* Ba4OSe2S (space group Imma): r2SCAN+rVV10 m*_DOS (electrons) 0.55 mₑ, electron effective density of states (Nc) at 300 K 1e+19 cm⁻³, energy offset of the second conduction band from the first 0.06 eV, hole effective mass mh* 1.1 mₑ, density of states effective mass of holes 1.5 mₑ, valence band effective density of states Nv at 300 K 4.6e+19 cm⁻³
* trigonal FeCl3 (space group P312): r2SCAN+U+rVV10 m*_DOS (electrons) 20 mₑ, electron effective density of states (Nc) at 300 K 2.3e+21 cm⁻³, ΔE to next CB (same spin) 0.00 eV, hole effective mass mh* 5.4 mₑ, density of states effective mass of holes 9.4 mₑ, valence band effective density of states Nv at 300 K 7.2e+20 cm⁻³
* RbHPO3F (space group P21/c): DFT (r2SCAN) m*_DOS (electrons) 0.53 mₑ, electron effective density of states (Nc) at 300 K 9.7e+18 cm⁻³, energy offset of the second conduction band from the first 0.49 eV, hole effective mass mh* 21 mₑ, density of states effective mass of holes 14 mₑ, valence band effective density of states Nv at 300 K 1.4e+21 cm⁻³
* LaUMoO6 (space group P-31c): r2SCAN+U m*_DOS (electrons) 25 mₑ, electron effective density of states (Nc) at 300 K 3.1e+21 cm⁻³, ΔE to next CB (same spin) 0.00 eV, hole effective mass mh* 9.2 mₑ, density of states effective mass of holes 9.3 mₑ, valence band effective density of states Nv at 300 K 7.1e+20 cm⁻³
* monoclinic Rb2ZnPt2O6 (space group C2/m): DFT (r2SCAN) m*_DOS (electrons) 3.4 mₑ, electron effective density of states (Nc) at 300 K 1.6e+20 cm⁻³, energy offset of the second conduction band from the first 0.40 eV, hole effective mass mh* 6.1 mₑ, density of states effective mass of holes 14 mₑ, valence band effective density of states Nv at 300 K 1.3e+21 cm⁻³
* tetragonal Li2NpPuN4 (space group I-4m2): DFT (r2SCAN) m*_DOS (electrons) 3.3 mₑ, electron effective density of states (Nc) at 300 K 1.5e+20 cm⁻³, ΔE to next CB (same spin) 0.20 eV, E_CBM(opposite spin) − E_CBM 0.92 eV, hole effective mass mh* 0.47 mₑ, density of states effective mass of holes 0.52 mₑ
* orthorhombic Ba2ScAlSe5 (space group Cmc21): r2SCAN+rVV10 m*_DOS (electrons) 0.68 mₑ, electron effective density of states (Nc) at 300 K 1.4e+19 cm⁻³, energy offset of the second conduction band from the first 0.33 eV, hole effective mass mh* 1.3 mₑ, density of states effective mass of holes 1.7 mₑ, valence band effective density of states Nv at 300 K 5.4e+19 cm⁻³
* triclinic C31H41ClCuN5O (space group P1): r2SCAN+rVV10 m*_DOS (electrons) 11 mₑ, electron effective density of states (Nc) at 300 K 8.9e+20 cm⁻³, energy offset of the second conduction band from the first 0.11 eV, density of states effective mass of holes 17 mₑ, valence band effective density of states Nv at 300 K 1.7e+21 cm⁻³, splitting of the top two valence bands 0.23 eV
* triclinic AgCoF3 (space group P-1): r2SCAN+U m*_DOS (electrons) 0.32 mₑ, electron effective density of states (Nc) at 300 K 4.6e+18 cm⁻³, E_CBM(opposite spin) − E_CBM 0.15 eV, hole effective mass mh* 7.6 mₑ, density of states effective mass of holes 6.3 mₑ, valence band effective density of states Nv at 300 K 4e+20 cm⁻³
* triclinic Ba2Al3O6F (space group P-1): DFT (r2SCAN) m*_DOS (electrons) 0.46 mₑ, electron effective density of states (Nc) at 300 K 7.9e+18 cm⁻³, energy offset of the second conduction band from the first 0.62 eV, hole effective mass mh* 8.2 mₑ, density of states effective mass of holes 7.1 mₑ, valence band effective density of states Nv at 300 K 4.7e+20 cm⁻³
* Hg3PuO2F6 (space group Cmmm): r2SCAN+rVV10 m*_DOS (electrons) 7.7 mₑ, electron effective density of states (Nc) at 300 K 5.4e+20 cm⁻³, ΔE to next CB (same spin) 0.17 eV, E_CBM(opposite spin) − E_CBM 0.03 eV, hole effective mass mh* 2.8 mₑ, density of states effective mass of holes 3.6 mₑ
* tetragonal Cm2Ti2O5S2 (space group I4/mmm): DFT (r2SCAN) m*_DOS (electrons) 2.1 mₑ, electron effective density of states (Nc) at 300 K 7.8e+19 cm⁻³, ΔE to next CB (same spin) 0.02 eV, hole effective mass mh* 0.87 mₑ, density of states effective mass of holes 2.5 mₑ, valence band effective density of states Nv at 300 K 1e+20 cm⁻³
* tetragonal CsNaTcO4 (space group I-4): r2SCAN+rVV10 m*_DOS (electrons) 27 mₑ, electron effective density of states (Nc) at 300 K 3.5e+21 cm⁻³, ΔE to next CB (same spin) 0.36 eV, density of states effective mass of holes 22 mₑ, valence band effective density of states Nv at 300 K 2.6e+21 cm⁻³
* monoclinic AgS2O6F2 (space group P21/c): DFT (r2SCAN) m*_DOS (electrons) 6.5 mₑ, electron effective density of states (Nc) at 300 K 4.1e+20 cm⁻³, ΔE to next CB (same spin) 0.00 eV, E_CBM(opposite spin) − E_CBM 4.47 eV, hole effective mass mh* 3.5 mₑ, density of states effective mass of holes 2.6 mₑ
* cubic Ca4P2Te (space group Fd-3m): r2SCAN+rVV10 m*_DOS (electrons) 0.64 mₑ, electron effective density of states (Nc) at 300 K 1.3e+19 cm⁻³, energy offset of the second conduction band from the first 0.78 eV, hole effective mass mh* 2.5 mₑ, density of states effective mass of holes 8.7 mₑ, valence band effective density of states Nv at 300 K 6.4e+20 cm⁻³
* monoclinic Pb3CuGe5O14 (space group C2/c): DFT (r2SCAN) m*_DOS (electrons) 7.4 mₑ, electron effective density of states (Nc) at 300 K 5e+20 cm⁻³, ΔE to next CB (same spin) 0.00 eV, E_CBM(opposite spin) − E_CBM 0.94 eV, hole effective mass mh* 9.3 mₑ, density of states effective mass of holes 5.7 mₑ